Computed values

Compound & Symmetry & Theory & Result \\
\hline
orthorhombic Sc$_{7}$Pd$_{2}$TeSe & Imm2 & r2SCAN & interband ε2 (0.5 eV) 48; interband ε2 (0.75 eV) 33; interband ε2 (1 eV) 28; interband ε2 (1.25 eV) 24; interband ε2 (1.5 eV) 20; interband ε2 (2 eV) 11 \\
tetragonal YPt$_{3}$As & I4mm & r2SCAN & interband ε2 (0.5 eV) 26; interband ε2 (0.75 eV) 27; interband ε2 (1 eV) 36; interband ε2 (1.25 eV) 30; interband ε2 (1.5 eV) 28; interband ε2 (2 eV) 15 \\
monoclinic Pd$_{2}$AgSb$_{2}$ & C2/m & r2SCAN & interband ε2 (3 eV) 7.4; interband ε2 (5 eV) 6.6 \\
Ni2CuB & C2/m & r2SCAN & interband ε2 (0.5 eV) 58; interband ε2 (0.75 eV) 43; interband ε2 (1 eV) 38; interband ε2 (1.25 eV) 32; interband ε2 (1.5 eV) 29; interband ε2 (2 eV) 16 \\
rhombohedral Ta$_{2}$Co$_{3}$Au$_{2}$ & R$\bar{3}$m & r2SCAN & interband ε2 (0.5 eV) 60; interband ε2 (0.75 eV) 53; interband ε2 (1 eV) 35; interband ε2 (1.25 eV) 29; interband ε2 (1.5 eV) 30; interband ε2 (2 eV) 22 \\
rhombohedral La$_{2}$NiAl$_{6}$Si$_{4}$ & R$\bar{3}$m & r2SCAN & interband ε2 (3 eV) 18; interband ε2 (5 eV) 9.8 \\
cubic BaSrPtAg & F$\bar{4}$3m & r2SCAN & interband ε2 (0.5 eV) 12; interband ε2 (0.75 eV) 4.5; interband ε2 (1 eV) 2.9; interband ε2 (1.25 eV) 3.0; interband ε2 (1.5 eV) 5.8; interband ε2 (2 eV) 18 \\
tetragonal Pt$_{2}$AuAl & P4/mmm & r2SCAN & interband ε2 (0.5 eV) 4.7; interband ε2 (0.75 eV) 16; interband ε2 (1 eV) 28; interband ε2 (1.25 eV) 47; interband ε2 (1.5 eV) 49; interband ε2 (2 eV) 35 \\
hexagonal Mg$_{14}$NiBi & P$\bar{6}$m2 & r2SCAN & interband ε2 (0.5 eV) 117; interband ε2 (0.75 eV) 89; interband ε2 (1 eV) 65; interband ε2 (1.25 eV) 52; interband ε2 (1.5 eV) 43; interband ε2 (2 eV) 23 \\
Y2Ru2Sn & C2/c & r2SCAN & interband ε2 (3 eV) 16; interband ε2 (5 eV) 8.9 \\
hexagonal Hf$_{4}$C$_{2}$AsTe & P$\bar{6}$m2 & r2SCAN & interband ε2 (0.5 eV) 40; interband ε2 (0.75 eV) 19; interband ε2 (1 eV) 23; interband ε2 (1.25 eV) 24; interband ε2 (1.5 eV) 23; interband ε2 (2 eV) 16 \\
tetragonal AuNpN & P4/nmm & r2SCAN & interband ε2 (3 eV) 10; interband ε2 (5 eV) 8.9 \\
orthorhombic La$_{3}$Au$_{2}$Zn$_{2}$Si$_{4}$ & Immm & r2SCAN & interband ε2 (0.5 eV) 30; interband ε2 (0.75 eV) 30; interband ε2 (1 eV) 22; interband ε2 (1.25 eV) 22; interband ε2 (1.5 eV) 20; interband ε2 (2 eV) 21 \\
MgNi2As2 & C2/m & r2SCAN & interband ε2 (3 eV) 12; interband ε2 (5 eV) 9.1 \\
NdNi9Si2 & I41/amd & r2SCAN & interband ε2 (0.5 eV) 88; interband ε2 (0.75 eV) 72; interband ε2 (1 eV) 58; interband ε2 (1.25 eV) 46; interband ε2 (1.5 eV) 38; interband ε2 (2 eV) 24 \\
orthorhombic Y$_{2}$NiAs & Amm2 & r2SCAN & interband ε2 (3 eV) 8.8; interband ε2 (5 eV) 9.0 \\
orthorhombic V$_{6}$W$_{5}$Al & Cmmm & r2SCAN & interband ε2 (0.5 eV) 94; interband ε2 (0.75 eV) 69; interband ε2 (1 eV) 77; interband ε2 (1.25 eV) 57; interband ε2 (1.5 eV) 34; interband ε2 (2 eV) 26 \\
monoclinic Ba$_{2}$Pd$_{6}$AuSi & C2/m & r2SCAN & interband ε2 (0.5 eV) 20; interband ε2 (0.75 eV) 22; interband ε2 (1 eV) 17; interband ε2 (1.25 eV) 16; interband ε2 (1.5 eV) 20; interband ε2 (2 eV) 19 \\
Sr4Pd4Al & P42/n & r2SCAN & interband ε2 (3 eV) 5.6; interband ε2 (5 eV) 3.8 \\
tetragonal TiNbV & P4/nmm & r2SCAN & interband ε2 (0.5 eV) 108; interband ε2 (0.75 eV) 70; interband ε2 (1 eV) 52; interband ε2 (1.25 eV) 43; interband ε2 (1.5 eV) 30; interband ε2 (2 eV) 22 \\
tetragonal CaPd$_{8}$Pt$_{4}$ & I4/mmm & r2SCAN & interband ε2 (3 eV) 12; interband ε2 (5 eV) 5.3 \\
orthorhombic CaAuSi & Imm2 & r2SCAN & interband ε2 (0.5 eV) 14; interband ε2 (0.75 eV) 18; interband ε2 (1 eV) 17; interband ε2 (1.25 eV) 13; interband ε2 (1.5 eV) 10; interband ε2 (2 eV) 14 \\
BaSr3Ag & Pm-3m & r2SCAN & interband ε2 (0.5 eV) 47; interband ε2 (0.75 eV) 30; interband ε2 (1 eV) 25; interband ε2 (1.25 eV) 18; interband ε2 (1.5 eV) 11; interband ε2 (2 eV) 7.5 \\
orthorhombic Lu$_{7}$Te & Cmcm & r2SCAN & interband ε2 (0.5 eV) 51; interband ε2 (0.75 eV) 28; interband ε2 (1 eV) 19; interband ε2 (1.25 eV) 20; interband ε2 (1.5 eV) 21; interband ε2 (2 eV) 17 \\